* SnPtTe4 in P2/m: rev-vdW-DF2 unit cell volume (Z = 1) 167.1 Å³
* NaPt$_{3}$B in P6/mmm, hexagonal: r²SCAN unit cell volume (10 atoms) 148.1 Å³
* GeSi3 in P2/m: GFN1-xTB (tight binding) unit cell volume 180.3 Å³, number of atoms in the cell 8
* In3PSb2 in I-4m2: PET-OMAD-S (machine-learned potential) unit cell volume 375.3 Å³, number of atoms in the cell 12, volume per atom 31.27 Å³
* Cd3HgSSe3 in R3m: PET-OMat-S+D3(BJ) (machine-learned potential) unit cell volume (hexagonal axes) 671.6 Å³, number of formula units Z 3
* Pd$_{3}$Ni$_{5}$ in P4/mmm, tetragonal: BEEF-vdW unit cell volume (Z = 1) 103.5 Å³
* ZnAl$_{4}$Sb$_{4}$Te in R3m, rhombohedral: PBEsol unit cell volume (hexagonal axes) 873.2 Å³, number of formula units Z 3
* Cd$_{2}$Hg$_{3}$Te$_{5}$ in I$\bar{4}$m2, tetragonal: r²SCAN unit cell volume 709.0 Å³, number of formula units Z 2